crystal & symmetry & functional & result \\
\hline
ordered Rb0.5Cs0.25K0.25AgS & #12 & PET-OMat-S (machine-learned potential) & shear modulus (VRH average) 15.85 GPa; modulus of elasticity (Hill average) 40.47 GPa; VRH Poisson's ratio 0.277; polycrystalline longitudinal sound velocity 3.409 km s⁻¹; polycrystalline transverse sound velocity 1.895 km s⁻¹; Debye temperature derived from elastic moduli 206.2 K \\
Be2CuInTe4 & I-42m & SevenNet-l3i5 (machine-learned potential) & shear modulus (VRH average) 19.99 GPa; modulus of elasticity (Hill average) 52.31 GPa; elastic tensor component C11 62.78 GPa; elastic tensor component C12 37.98 GPa; elastic tensor component C13 35.89 GPa; elastic tensor component C33 64.61 GPa \\
Ta2CoNi3 & R-3m & EAM (force field) & shear modulus (VRH average) 71.05 GPa; modulus of elasticity (Hill average) 188.1 GPa; ω_max(Γ) of the simulation cell 419.1 cm-1; VRH Poisson's ratio 0.324; polycrystalline longitudinal sound velocity 4.585 km s⁻¹; polycrystalline transverse sound velocity 2.341 km s⁻¹ \\
CsRbAu2O4 & Amm2 & MACE-MPA-0 (machine-learned potential) & shear modulus (VRH average) 14.90 GPa; modulus of elasticity (Hill average) 39.03 GPa; ω_max(Γ) of the simulation cell 572.0 cm-1; mixing enthalpy with respect to Cmcm RbAuO2 and Cmcm CsAuO2 4.918 meV atom⁻¹; VRH Poisson's ratio 0.309; polycrystalline longitudinal sound velocity 3.048 km s⁻¹ \\
Ba2BiNbO6 & #12 & MACE-MPA-0 (machine-learned potential) & shear modulus (VRH average) 29.43 GPa; modulus of elasticity (Hill average) 81.91 GPa; VRH Poisson's ratio 0.392; polycrystalline longitudinal sound velocity 4.926 km s⁻¹; polycrystalline transverse sound velocity 2.080 km s⁻¹; Debye temperature derived from elastic moduli 275.5 K \\
MgZn2O3 & #164 & PBEsol & shear modulus (VRH average) 82.37 GPa; modulus of elasticity (Hill average) 214.1 GPa; elastic tensor component C11 301.5 GPa; elastic tensor component C12 119.4 GPa; elastic tensor component C13 111.6 GPa \\
ordered Rb0.5K0.5ClF & #63 & PET-MAD-S 1.6 (machine-learned potential) & shear modulus (VRH average) 8.61 GPa; modulus of elasticity (Hill average) 23.08 GPa; ω_max(Γ) of the simulation cell 444.0 cm-1; mixing enthalpy with respect to I4/mmm RbClF and I4/mmm KClF 6.004 meV atom⁻¹; VRH Poisson's ratio 0.340; polycrystalline longitudinal sound velocity 3.587 km s⁻¹ \\
LaCu2BiO2Se2 & #99 & AM05 & shear modulus (VRH average) 33.29 GPa; modulus of elasticity (Hill average) 88.02 GPa; elastic tensor component C11 161.1 GPa; elastic tensor component C12 54.39 GPa; elastic tensor component C13 58.48 GPa \\